Calculated properties

Task: estimate the r2SCAN and r2SCAN+rVV10 result for SrTe2F10 [C2/c].
Answer: frequency of the highest polar LO mode 634 1/cm